Calculated properties

Q: What does r2SCAN+rVV10 with HSE06 band edges give for a R-3c indium fluoride (01-12)/P-4m2 AlInP2(100) [zincblende (110)] junction?
A: The valence offset (film less substrate) is -4.87 eV and the conduction offset (film less substrate) is -0.617 eV.

Task: estimate the r2SCAN+rVV10 with HSE06 band edges result for an I-42d zinc silicon arsenide (100)/Pmc2_1 InGaN2(100) [wurtzite (11-20)] junction.
Answer: valence offset (film less substrate) 1.02 eV and conduction offset (film less substrate) 1.12 eV

Q: What does r2SCAN+rVV10 with HSE06 band edges give for an I4/mmm Ca4P2O(101)/Fm-3m magnesium stannide (111) junction?
A: The valence offset (film less substrate) is -1.19 eV and the conduction offset (film less substrate) is 0.80 eV.

Q: What does r2SCAN+rVV10 with HSE06 band edges give for an Ia-3 lanthanum oxide (110)/Pm-3m barium stannate (110) junction?
A: The valence offset (film less substrate) is 1.28 eV and the conduction offset (film less substrate) is 3.61 eV.

Q: What does r2SCAN+rVV10 with HSE06 band edges give for Pm-3m BaZrO3(110) on Pm-3m BaSnO3(110), fit 2?
A: The valence offset (film less substrate) is 0.196 eV and the conduction offset (film less substrate) is 2.29 eV.

Q: What does r2SCAN+rVV10 with HSE06 band edges give for a F-43m boron nitride (110)/P4/ncc tristrontium silicate (101) junction?
A: The valence offset (film less substrate) is 0.0468 eV and the conduction offset (film less substrate) is 0.227 eV.

Q: What does r2SCAN+rVV10 with HSE06 band edges give for a Fm-3m barium telluride (100)/I4/mmm Ca4P2O(001) junction?
A: The valence offset (film less substrate) is -0.547 eV and the conduction offset (film less substrate) is -0.539 eV.

Task: estimate the r2SCAN+rVV10 with HSE06 band edges result for a P-3m1 magnesium chloride (0001)/P4_2/nmc hafnium oxide (101) junction.
Answer: valence offset (film less substrate) -1.25 eV and conduction offset (film less substrate) -0.552 eV

Q: What does r2SCAN+rVV10 with HSE06 band edges give for a P4/nmm calcium hydride iodide (001)/R-3m NaTmS2(10-14) junction (remark: 4f levels left out)?
A: The valence offset (film less substrate) is -1.25 eV and the conduction offset (film less substrate) is -0.507 eV.

Task: estimate the r2SCAN+rVV10 with HSE06 band edges result for P-4m2 InGaAs2(100) [zincblende (110)] on F-43m InP(110) (remark: not checked against measurements).
Answer: valence offset (film less substrate) 0.52 eV and conduction offset (film less substrate) -0.30 eV

Task: estimate the r2SCAN+rVV10 with HSE06 band edges result for a P-3m1 MgAl2C2(0001)/I-42d copper indium diselenide (101) junction.
Answer: valence offset (film less substrate) 0.0172 eV and conduction offset (film less substrate) 1.80 eV

Q: What does r2SCAN+rVV10 with HSE06 band edges give for a Fm-3m chromium nitride (100)/Fd-3m magnesium aluminate (100) junction?
A: The valence offset (film less substrate) is 3.14 eV and the conduction offset (film less substrate) is -2.51 eV.

Q: What does r2SCAN+rVV10 with HSE06 band edges give for a Pbam calcium orthostannate (010)/I4/mcm potassium azide (112) junction?
A: The valence offset (film less substrate) is -0.07 eV and the conduction offset (film less substrate) is -1.12 eV.

Task: estimate the r2SCAN+rVV10 with HSE06 band edges result for Fm-3m ZrO2(111) on P21/c Ba2Bi2O5(100).
Answer: valence offset (film less substrate) -1.16 eV and conduction offset (film less substrate) 1.10 eV

Task: estimate the r2SCAN+rVV10 with HSE06 band edges result for a Fd-3m yttrium dititanate (110)/Fm-3m cesium hexachloroplatinate (110) junction.
Answer: valence offset (film less substrate) 0.56 eV and conduction offset (film less substrate) 1.90 eV

Task: estimate the r2SCAN+rVV10 with HSE06 band edges result for a F-43m cadmium selenide (100)/Fd-3m silicon(100) junction.
Answer: valence offset (film less substrate) -0.71 eV and conduction offset (film less substrate) -0.44 eV
In the lab, the interface of Si with CdSe shows a valence band offset of 1.2 eV (Si's edge is the higher, amorphous Si on cleaved CdSe, photoemission) and a conduction band offset of 0.57 eV (in size, amorphous Si on cleaved CdSe, staggered gaps, photoemission).

Q: What does r2SCAN+rVV10 with HSE06 band edges give for R-3m RbHoS2(10-11) on Fddd Sc2Se3(001) (remark: 4f levels left out)?
A: The valence offset (film less substrate) is -1.07 eV and the conduction offset (film less substrate) is 0.83 eV.

Task: estimate the r2SCAN+rVV10 with HSE06 band edges result for a P4_2/mnm magnesium fluoride (100)/Pnma germanium selenide (100) junction.
Answer: valence offset (film less substrate) -6.60 eV and conduction offset (film less substrate) 1.70 eV

Task: estimate the r2SCAN+rVV10 with HSE06 band edges result for F-43m BeSe(111)A on P63/m Si3N4(0001).
Answer: valence offset (film less substrate) -0.306 eV and conduction offset (film less substrate) -2.76 eV

Q: What does r2SCAN+rVV10 with HSE06 band edges give for a Cmce LaOS(110)/Immm Sr2PdO3(001) junction?
A: The valence offset (film less substrate) is 0.89 eV and the conduction offset (film less substrate) is 1.37 eV.

Task: estimate the r2SCAN+rVV10 with HSE06 band edges result for an I4mm PZT 50/50 (100) [perovskite (110)]/Cmcm strontium pyrotantalate (010) junction.
Answer: valence offset (film less substrate) 1.75 eV

Task: estimate the r2SCAN+rVV10 with HSE06 band edges result for a P4_2/mnm titanium dioxide (101)/R-3m MgB9N(0001) junction.
Answer: valence offset (film less substrate) -1.75 eV and conduction offset (film less substrate) -0.734 eV

Q: What does r2SCAN+rVV10 with HSE06 band edges give for a Fm-3m lead selenide (111)/P-3m1 lanthanum oxide (0001) junction?
A: The valence offset (film less substrate) is 2.56 eV.

Q: What does r2SCAN+rVV10 with HSE06 band edges give for an I4/mmm bismuth oxyselenide (103)/Imma magnesium heptaboride (010) junction?
A: The valence offset (film less substrate) is -0.206 eV and the conduction offset (film less substrate) is -1.41 eV.

Q: What does r2SCAN+rVV10 with HSE06 band edges give for a P4/nmm lanthanum copper oxysulfide (001)/P4/nmm barium hydride bromide (001) junction?
A: The valence offset (film less substrate) is 1.61 eV and the conduction offset (film less substrate) is 0.38 eV.

Task: estimate the r2SCAN+rVV10 with HSE06 band edges result for a P4_12_12 tellurium dioxide (101)/P-3m1 Ba5Ta4O15(0001) junction.
Answer: valence offset (film less substrate) -0.32 eV and conduction offset (film less substrate) -0.55 eV

Q: What does r2SCAN+rVV10 with HSE06 band edges give for an I-42d zinc silicon arsenide (110)/F-43m indium antimonide (110) junction?
A: The valence offset (film less substrate) is -0.42 eV and the conduction offset (film less substrate) is 1.18 eV.

Q: What does r2SCAN+rVV10 with HSE06 band edges give for P42/mnm GeO2(101) on I41/a SrAu2O4(110)?
A: The valence offset (film less substrate) is -0.647 eV and the conduction offset (film less substrate) is -0.0257 eV.

Task: estimate the r2SCAN+rVV10 with HSE06 band edges result for a P6_3/m silicon nitride (10-10)/Pnma NdRhO3(001) junction (remark: 4f levels left out).
Answer: valence offset (film less substrate) -0.44 eV and conduction offset (film less substrate) 3.09 eV

Task: estimate the r2SCAN+rVV10 with HSE06 band edges result for a R-3m KNdS2(10-14)/P4_2/mnm tin dioxide (101) junction, fit 2 (remark: 4f levels left out).
Answer: valence offset (film less substrate) 1.54 eV and conduction offset (film less substrate) 1.76 eV

Q: What does r2SCAN+rVV10 with HSE06 band edges give for I-42d CuGaSe2(101) on R-3c Al2O3(01-12)?
A: The valence offset (film less substrate) is 3.20 eV and the conduction offset (film less substrate) is -3.63 eV.

Q: What does r2SCAN+rVV10 with HSE06 band edges give for a F-43m gallium arsenide (110)/C2/m HgCdO2(11-1) junction?
A: The valence offset (film less substrate) is 1.41 eV and the conduction offset (film less substrate) is 0.86 eV.